DFT results

According to DFT (r2SCAN), Al₂LiH₇ (No. 15) has a cell volume V of 333.6 Å³ and a number of atoms in the cell of 40.
According to MACE-MPA-0 (machine-learned potential), HfZr3O8 (P-42m) has a cell volume V (12 atoms) of 139.9 Å³.
At the GFN1-xTB (tight binding) level, MoSi₃C₄ (No. 8) shows a cell volume V of 191.5 Å³ and a number of formula units Z of 2.
At the DFT (r2SCAN) level, MgPdIn4 (I4/mcm) shows a cell volume V (24 atoms) of 533.8 Å³ and a volume per atom of 22.24 Å³.
At the DFT-LDA level, SnMgO₂ (No. 99) shows a cell volume V (Z = 1) of 66.54 Å³.
At the SevenNet-l3i5 (machine-learned potential) level, Al₄Ni₂Ti₃ (No. 21) shows a cell volume V of 272.8 Å³, a number of atoms in the cell of 18 and a volume per atom of 15.16 Å³.
At the DFT (r2SCAN) level, LiKSeO₄ (No. 216) shows a cell volume V of 517.3 Å³, a number of formula units Z of 4 and a volume per atom of 18.48 Å³.
According to DFT (r2SCAN), Be₄SeS₃ (No. 31) has a cell volume V of 241.8 Å³, a number of formula units Z of 2 and a volume per atom of 15.11 Å³.
According to PET-OMat-S (machine-learned potential), Mg6SbAs3 (R-3m) has a cell volume V (hexagonal axes, 30 atoms) of 757.6 Å³.
According to DFT (r2SCAN), Sn₂BaP₂ (No. 166) has a cell volume V (hexagonal axes, 15 atoms) of 418.1 Å³.
According to hybrid DFT (HSE06), ZrPbF₆ (No. 67) has a cell volume V (32 atoms) of 458.2 Å³.
According to MACE-MPA-0 (machine-learned potential), CaBa₄O₅ (No. 87) has a cell volume V (20 atoms) of 406.2 Å³ and a volume per atom of 20.31 Å³.